{"compound": "CoRh", "space_group": "P-6m2, no. 187", "method": "DFT-r2SCAN", "B_0 [GPa]": 243}
{"compound": "ScHf3Si4", "space_group": "Pm", "method": "r²SCAN+rVV10", "B_0 [GPa]": 148}
{"compound": "CoTi2S4", "space_group": "C2/m, no. 12", "method": "DFT-r2SCAN", "B_0 [GPa]": 83}
{"compound": "Sr3CaPtO6", "space_group": "R-3c, no. 167", "method": "DFT-r2SCAN", "B_0 [GPa]": 113}